formula	space group	functional	result
Ru2Ni3Ag	P4/mmm	HSE06 hybrid DFT	unit cell volume 75.29 Å³; number of formula units Z 1
Ta2S	P4/nmm, no. 129	rev-vdW-DF2	unit cell volume (Z = 2) 101.2 Å³
Ir2OS3	P21/c, no. 14	r2SCAN+rVV10	unit cell volume (Z = 4) 362.4 Å³
CoPd4Al5	P4/mmm	MACE-MPA-0 (machine-learned potential)	cell volume (Z = 1) 137.9 Å³; volume per atom 13.79 Å³
SnZn4S3Se2	R3m	PET-MAD-S 1.6+D3(BJ) (machine-learned potential)	cell volume V (hexagonal axes, Z = 3) 679.9 Å³
MoTl2O2S2	C2/c, no. 15	HSE12s	cell volume V 721.1 Å³; number of atoms in the cell 28; volume per atom 25.75 Å³
Mg2CaSb2	P-3m1, no. 164	r2SCAN meta-GGA	cell volume V 142.6 Å³; number of atoms in the cell 5
zinc(II) sulfide	R3m, no. 160	r2SCAN meta-GGA	unit cell volume (hexagonal axes, Z = 60) 2348 Å³
tungsten(IV) telluride	Pnma, no. 62	DFT (PBE)	cell volume (12 atoms) 352.4 Å³; volume per atom 29.37 Å³
K6Tl3Hg10VS20	C2	r2SCAN meta-GGA	unit-cell volume 2242 Å³; number of atoms in the cell 80; volume per atom 28.02 Å³
Pb3BaSe4	P4/mmm, no. 123	r2SCAN meta-GGA	conventional cell volume 251.0 Å³; number of atoms in the cell 8
simple cubic elemental silicon	-	DFT (PBE)	unit cell volume (1 atom) 16.27 Å³
Ir2W	C2/m, no. 12	HSE06 hybrid DFT	volume of the conventional unit cell (12 atoms) 174.0 Å³
cubic silicon diarsenide	-	DFT-LDA	conventional cell volume 214.4 Å³; number of formula units Z 4
TiPdTe2	P21/c, no. 14	r2SCAN+rVV10	volume of the conventional unit cell (Z = 4) 397.6 Å³
aluminium monoselenide	R3m, no. 160	r2SCAN+rVV10	volume of the conventional unit cell (hexagonal axes) 299.9 Å³; number of atoms in the cell 12